Compound & Symmetry & Case & Functional & Remark & Result \\
\hline
BaSrZr2O6 & I-42m & - & DFT (r2SCAN) & - & computed E$_g$ 4.05 eV \\
CsScO$_2$ & R$\bar{3}$m, rhombohedral & - & DFT (r2SCAN) & - & lowest ω$_{opt}$(Γ) (< 0 if imaginary) 70.34 cm⁻¹; mean phonon thermal conductivity κ$_{ph}$ at a temperature of 300 K 6.176 W/m-K; lattice contribution to the thermal conductivity normal to the c axis at 300 K 6.976 W/m-K; lattice contribution to the c-axis thermal conductivity at 300 K 4.578 W/m-K; average lattice thermal conductivity of the isotopically pure crystal at 300 K 6.177 W/m-K \\
BaMo$_4$O$_8$(PO$_4$)$_2$ & I$\bar{4}$2m, tetragonal & substitutional Nb on the Mo site & r2SCAN with HSE06 band edges & - & emission FWHM at 300 K for hole capture in charge state -1 0.67 eV \\
Cs$_2$CaZnF$_6$ & P$\bar{3}$m1, trigonal & - & r2SCAN with spin–orbit coupling & - & spin-splitting energy ΔE (VB) 0.00 meV; valence-band spin-splitting coefficient α 0.00 eV Å; conduction-band spin splitting 0.00 meV; SOC-induced spin-splitting parameter α (conduction band) 0.00 eV Å \\
AuAl & P2$_1$/m, monoclinic & - & DFT (r2SCAN) & - & single-crystal elastic constant C46 -0.5 GPa \\
SrYbH$_2$Cl$_2$ & P4mm, tetragonal & - & r2SCAN shifted to the HSE06 gap & - & refractive index in the long-wavelength limit 1.91; optical permittivity ε$_{opt}$ 3.64; refractive index at a wavelength of 589 nm 1.98; zero-frequency electronic birefringence Δn(0) 0.017; birefringence (λ = 589 nm) 0.025; direct optical absorption onset E$_{onset}$ at 1 μm⁻¹ 2.69 eV \\
Hg0.629Cd0.371Te & F-43m & random alloy & r2SCAN+rVV10 & - & enthalpy of mixing 3.6 meV per atom; interaction parameter Ω 0.031 eV per shared site; crystal density 7.07 g/cm3; V/V$_{Vegard}$ − 1 -0.1 % \\
Mg2Ag3Zn3 & Pmmm & - & DFT (r2SCAN) & - & shear modulus G 27.6 GPa; Young's modulus of elasticity 74.5 GPa; ν 0.35; crystal density 7.20 g/cm3; B 81.1 GPa; universal anisotropy 6.5 \\
FrHgF$_3$ & Pm$\bar{3}$m, cubic & - & DFT (r2SCAN) & - & E$_g$ (r2SCAN, no SOC) 1.17 eV \\
4H-carborundum & P6$_3$mc, hexagonal & substitutional Mg on the Si site complexed with substitutional Sc on the Si site & hybrid DFT (HSE06) & - & total magnetisation (charge state -2) 1 Bohr magnetons; total magnetisation (charge state -3) 0 Bohr magnetons \\
Ca$_2$Ni$_2$Sn & Cmmm, orthorhombic & - & DFT (r2SCAN) & - & net spin moment 0.00 μB/atom \\
Ra$_4$NiRe$_2$O$_{12}$ & R$\bar{3}$m, rhombohedral & - & r2SCAN+U & - & T$_{CW}$ 0.68 K \\
Sc$_2$NiPtSb$_2$ & Pm, monoclinic & - & hybrid DFT (HSE06) & - & computed smallest valence-to-conduction band separation at the same k-point 0.54 eV; bandgap calculated with spin–orbit coupling (SOC) 0.21 eV; computed minimum direct band gap with spin-orbit coupling 0.42 eV \\
Ba2SrAs2 & P21/c & - & r2SCAN and r2SCAN+rVV10 & - & largest ω$_{LO}$ among the polar modes 203 cm⁻¹ \\
HgBr$_2$ (mercury(II) bromide) & P$\bar{3}$m1, trigonal & electron carriers & r2SCAN with spin–orbit coupling & - & thermoelectric power at 300 K and a carrier density of 1e+18 cm⁻³ -324 μV/K; thermoelectric power at 300 K and a carrier density of 1e+19 cm⁻³ -145 μV/K; thermoelectric power at 300 K and a carrier density of 1e+20 cm⁻³ -40 μV/K \\
CdZn$_2$O$_3$ & Cc, monoclinic & - & r2SCAN with spin–orbit coupling & The undoped crystal's own electrons and holes change the coefficient by 10 μV/K or more up to 10¹⁸ per cm³ at 600 K and up to 10¹⁹ at 900 K, and the second set's often at heavier doping and lower temperature too. Those values, of which some even have their sign reversed, hang on the gap, and on giving electrons and holes the same relaxation time. r2SCAN usually makes a gap too narrow. HSE06 gives these bands a gap of 1.72 eV & intrinsic carrier density at 300 K 2.1e+14 per cm³; intrinsic carrier density at 600 K 1.7e+17 per cm³; intrinsic carrier density at 900 K 2.1e+18 per cm³ \\
CrSi3 & P-1 & - & DFT (r2SCAN) & - & volume per atom 14.0 A^3/atom \\
Hf5Si3 & P63/mcm & (10-11) surface, ending in Si over Hf & DFT (r2SCAN) & - & workfunction 3.61 eV \\
Ta$_5$Nb$_4$ & Fmmm, orthorhombic & - & DFT (r2SCAN) & - & density of states at the Fermi energy including spin-orbit interaction 1.26 per eV per atom; cohesive energy with SOC 7.00 eV per atom \\
KCe2Se4 & Imma & - & r2SCAN+rVV10 & - & ω$_p$ 0.10 eV; √⟨v_F²⟩ 0.08 ×10⁵ m/s; resistivity–mean free path product (ρλ) 402 ×10⁻¹⁶ Ω m²; ω$_p$,min 0.07 eV; max. plasma freq. 0.14 eV; ρ$_{0λ}$ along the best axis 232 ×10⁻¹⁶ Ω m² \\
GePN3 & P21 & - & DFT (r2SCAN) & - & vib. free energy (50 K) 104 meV per atom; vib. free energy (100 K) 104 meV per atom; vib. free energy (200 K) 99 meV per atom; vib. free energy (298 K) 89 meV per atom; vib. free energy (600 K) 29 meV per atom; vib. free energy (1000 K) -99 meV per atom \\
LiCeZr$_2$N$_4$ & Cmcm, orthorhombic & - & hybrid DFT (HSE06) & - & maximum magnitude of the atomic-sphere moment μ(Ce) 0.89 Bohr magnetons \\
Pd$_8$CuAu$_3$ & P1, triclinic & - & DFT (r2SCAN) & - & average net Bader charge per Pd atom 0.01 e; average net Bader charge per Cu atom 0.36 e; average net Bader charge per Au atom -0.15 e \\
glassy Ni$_{0.5}$W$_{0.12}$B$_{0.38}$ & - & - & DFT (r2SCAN) & a learned potential made the glass; this method failed its lab check & total thermal conductivity k (600 K) 9.21 W/m-K \\
CsIn$_2$ZrCl$_8$ & P$\bar{1}$, triclinic & - & r2SCAN+rVV10 & - & average net Bader charge per Cs atom 0.89 e; average net Bader charge per In atom 1.03 e; average net Bader charge per Zr atom 2.42 e; average net Bader charge per Cl atom -0.67 e \\
CuAsSe & P$\bar{3}$m1, trigonal & - & hybrid DFT (HSE06) & - & computed E$_g$ 0.00 eV \\
MoNi$_9$Si$_2$ & P4/mmm, tetragonal & - & DFT (r2SCAN) & - & reflectivity at 450 nm 60 %; reflectivity at 550 nm 65 %; reflectivity at 633 nm 67 %; reflectivity at 650 nm 67 % \\
Li$_2$CrTi$_2$S$_6$ & C2/m, monoclinic & - & DFT (r2SCAN) & - & splitting between the top valence band and the next same-spin band 0.83 eV \\
VTe$_3$ & P2$_1$/m, monoclinic & - & r2SCAN+rVV10 & - & modulus of the V atomic spin moment with SO coupling 1.80 Bohr magnetons \\
La$_2$YAlC & P4/mmm, tetragonal & - & DFT (r2SCAN) & - & ω$_p$ 1.56 eV; √⟨v_F²⟩ 2.45 ×10⁵ m/s; resistivity–mean free path product (ρλ) 54.9 ×10⁻¹⁶ Ω m²; ω$_p$,min 1.49 eV; max. plasma freq. 1.60 eV; ρ$_{0λ}$ along the best axis 54.2 ×10⁻¹⁶ Ω m² \\
WAl$_5$ & P6$_3$22, hexagonal & (11$\bar{2}$0) surface, top layer 3 Al, then W$_2$Al$_4$ & DFT (r2SCAN) & - & workfunction 4.25 eV \\
K2PdS2 & Cmc21 & - & TPSS & - & computed E$_g$^dir 1.646 eV \\